First-principles data

## BaAu₂SiSe₃S (P1)
r2SCAN+rVV10 results
maximum phonon frequency: 497 cm^-1
highest longitudinal-optic mode frequency at the Brillouin zone centre: 497 cm^-1
DOS-weighted average phonon frequency ωav: 160 cm^-1
Debye temperature from the first moment of the phonon density of states: 307 K
largest phonon DOS gap: 77 cm^-1
phonon zero-point energy EZP: 29.8 meV atom⁻¹

## MgInGaTe₄ (I-4)
r2SCAN+rVV10 results
maximum phonon frequency: 267 cm^-1
highest longitudinal-optic mode frequency at the Brillouin zone centre: 267 cm^-1
DOS-weighted average phonon frequency ωav: 129 cm^-1
Debye temperature from the first moment of the phonon density of states: 248 K
largest phonon DOS gap: 26 cm^-1
phonon zero-point energy EZP: 24.0 meV atom⁻¹

## Ba₃Sc₂Bi₄ (C2/m)
r2SCAN+rVV10 results
remark: may be too low, without LO-TO splitting
maximum phonon frequency: 240 cm^-1

## AlCrMoO6 (P42nm)
r2SCAN+U results
maximum phonon frequency: 843 cm^-1
DOS-weighted average phonon frequency ωav: 430 cm^-1
Debye temperature from the first moment of the phonon density of states: 825 K
largest phonon DOS gap: 17 cm^-1
phonon zero-point energy EZP: 80.0 meV atom⁻¹
specific heat cv at 298 K: 0.579 kJ/(kg K)

## ordered MgTe₀.₅Se₀.₅ (R3m)
r2SCAN+rVV10 results
maximum phonon frequency: 329 cm^-1
highest longitudinal-optic mode frequency at the Brillouin zone centre: 329 cm^-1
DOS-weighted average phonon frequency ωav: 175 cm^-1
Debye temperature from the first moment of the phonon density of states: 335 K
largest phonon DOS gap: 81 cm^-1
phonon zero-point energy EZP: 32.5 meV atom⁻¹

## CaPtIn2 (Cmcm)
r²SCAN results
maximum phonon frequency: 204 cm^-1
DOS-weighted average phonon frequency ωav: 118 cm^-1
Debye temperature from the first moment of the phonon density of states: 226 K
largest phonon DOS gap: 0 cm^-1
phonon zero-point energy EZP: 21.9 meV atom⁻¹
specific heat cv at 298 K: 0.208 kJ/(kg K)

## ZrIn₂ (I4₁/amd)
r²SCAN results
maximum phonon frequency: 201 cm^-1
DOS-weighted average phonon frequency ωav: 125 cm^-1
Debye temperature from the first moment of the phonon density of states: 240 K
largest phonon DOS gap: 0 cm^-1
phonon zero-point energy EZP: 23.3 meV atom⁻¹
specific heat cv at 298 K: 0.226 kJ/(kg K)

## CsRbWS₄ (P2₁/m)
r2SCAN+rVV10 results
maximum phonon frequency: 494 cm^-1
highest longitudinal-optic mode frequency at the Brillouin zone centre: 494 cm^-1
DOS-weighted average phonon frequency ωav: 173 cm^-1
Debye temperature from the first moment of the phonon density of states: 332 K
largest phonon DOS gap: 249 cm^-1
phonon zero-point energy EZP: 32.2 meV atom⁻¹